[hybrid DFT (HSE06)] BiNbO4 (bismuth niobate) [#52], Bi 4f7/2: core-level-to-VBM binding energy difference = 155.19 eV
[r²SCAN+rVV10] As2NaRb2Tl [#72]: Rb 4p orbital occupancy per atom = 6.0, DOS-weighted average of E − E_VBM over occupied Rb 4p states = -12.02 eV, Tl 6s orbital occupancy per atom = 1.3, DOS-weighted average of E − E_VBM over occupied Tl 6s states = -6.23 eV, Tl 6p orbital occupancy per atom = 1.8, As 4s orbital occupancy per atom = 1.7
[r²SCAN+rVV10] BaMnS2 [Cmcm]: mean on-site force constant Φ_ii of Ba = 70 N/m, mean on-site force constant Φ_ii of Mn = 122 N/m, mean on-site force constant Φ_ii of S = 103 N/m
[r²SCAN+rVV10] Mg2Rb2S2Se [#12]: m_e*[100] = 0.29 mₑ, effective electron mass along c* = 0.35 mₑ, m_e*[010] = 0.36 mₑ
[r²SCAN+rVV10] Ga2Mg2SSe4 [#164], at a temperature of 300 K: κ_L along a = 6.4 W m-1 K-1, b-axis lattice thermal conductivity = 6.4 W m-1 K-1, lattice thermal conductivity along the c axis = 1.0 W m-1 K-1
[DFT (r2SCAN)] As4Hf3Pt3 [#220]: ratio of bulk modulus to shear modulus = 3.76, longitudinal sound velocity v_L = 4.09 km s⁻¹, transverse speed of sound = 1.81 km s⁻¹, average elastic wave velocity v_m = 2.05 km s⁻¹, Θ_D = 231 K, theoretical minimum κ_L = 0.62 W m-1 K-1
[DFT (r2SCAN)] CrTa5W4 [#123]: average QTAIM atomic volume of Ta = 15.1 Å3, average QTAIM atomic volume of W = 18.9 Å3, average QTAIM atomic volume of Cr = 13.8 Å3
[hybrid DFT (HSE06)] LiSe2Tb [#166], (10-14) slab, outermost layer LiSe2Tb, subsurface LiSe2Tb, from the bulk band edges (remark: 4f levels left out): surface ionisation energy = 5.48 eV
[SevenNet-0 (machine-learned potential)] HfCuIn [P-62m] (remark: doubtful: it relaxed to a cell whose proportions differ from the given one's by over 8%): elastic constant C44 = 31.50 GPa, Poisson's ratio from the Hill-averaged bulk and shear moduli = 0.425, longitudinal wave speed c_L in a polycrystal = 3.562 km s⁻¹, aggregate shear-wave velocity V_S = 1.283 km s⁻¹, Debye characteristic temperature from elastic data = 164.9 K
[DFT (r2SCAN)] Nb4SnC2S [P-6m2]: electronic density of states at the Fermi level N(E_F) = 0.38 per eV per atom
[DFT (r2SCAN)] half-Heusler TiPtGe [F-43m] (remark: signs depend on the cell's orientation): nonlinear optical coefficient d14 = -13.0 pm/V
[DFT (r2SCAN)] F5Ge2O [#12]: hole effective mass along the b axis = 1.0 mₑ, hole effective mass m_h* at 6° from [001] = 11 mₑ, hole effective mass at 6° from the normal to the bc plane = 21 mₑ
[r²SCAN+rVV10 and r²SCAN] BiSbTe3 [#10]: α_e = 0.258, polaron binding energy E_pol (electron) = 3.8 meV, electron polaron mass = 0.13 mₑ, dimensionless Fröhlich hole–phonon coupling constant = 0.264, polaron binding energy for holes = 3.9 meV, hole effective mass including the polaron correction = 0.14 mₑ
[DFT (r2SCAN)] M'-dysprosium tantalate, (010) slab, outermost layer 2 O, subsurface Dy, from the bulk band edges (remark: 4f levels left out): surface ionisation energy = 7.91 eV
[hybrid DFT (HSE06)] Ca2Li3NpS6 [#12]: calculated minimum direct energy gap = 2.12 eV
[MS-PBEl] Cd3MgSeTe3 [#25]: ΔE_f = -0.63 eV per atom